With PBE+U, we obtain for TlInCr4O9 (C2/m) (remark: another spin order may be lower) a net magnetic moment of 10.99 μB per formula unit.
Calculations on Hf2O (Pnnm) with r2SCAN meta-GGA yield a magnetic moment of 0.00 μB/formula unit.